DFT results

LuScRuPt [F-43m] / phonons alone in PBEsol, at 300 K / electron MFP at room temperature: 45.0 nm
ZrVSi [P4/nmm] / phonons alone in PBEsol, at 300 K / electron MFP at room temperature: 8.3 nm